{"compound": "Rh(111) on Ta-ended TaN(10−11) (tungsten carbide structure)", "method": "r2SCAN+rVV10", "remark": "this method failed its lab check", "separation work [J m⁻²]": 5.27, "adhesion energy Wad (capped at twice the metal's surface energy) [J m⁻²]": 5.27, "Young's contact angle [°]": 13}
{"compound": "MoP(10-10)/cubic La2O3(110)", "method": "r2SCAN+rVV10", "remark": "this method failed a lab check: work of separation", "ideal work of separation (W_sep) [J m⁻²]": 1.16}
{"compound": "P21/m HfSe3(001) on F-43m AlP(110)", "method": "r2SCAN+rVV10", "ideal work of separation (W_sep) [J m⁻²]": 0.36, "minimum interfacial distance [Å]": 2.92, "interfacial dipole [eV]": -1.03}
{"compound": "Co2AlSi2(01-11)/ScAl3N4(010) [wurtzite (11-20)]", "method": "r2SCAN+rVV10", "remark": "this method failed a lab check: work of separation", "ideal work of separation (W_sep) [J m⁻²]": 2.11}
{"compound": "GdGaO3(100)/Na2Te(110)", "method": "r2SCAN+rVV10", "ideal work of separation (W_sep) [J m⁻²]": 1.14, "minimum interfacial distance [Å]": 2.23, "interfacial dipole [eV]": 0.33}
{"compound": "P-6m2 NbN(10-11) on R-3m Bi4Se3(0001)", "method": "r2SCAN+rVV10", "ideal work of separation (W_sep) [J m⁻²]": 2.60, "minimum interfacial distance [Å]": 2.58, "contact potential difference Φ(NbN) − Φ(Bi4Se3) [eV]": -0.83}
{"compound": "NaLuS2(10-14)/SrS(100)", "method": "r2SCAN+rVV10", "ideal work of separation (W_sep) [J m⁻²]": 0.413, "minimum interfacial distance [Å]": 2.86, "interfacial dipole [eV]": 0.345}
{"compound": "Ta2O5(111)/SrGeO3(10-1)", "method": "r2SCAN+rVV10", "ideal work of separation (W_sep) [J m⁻²]": 1.05, "minimum interfacial distance [Å]": 1.93, "interfacial dipole [eV]": 0.919}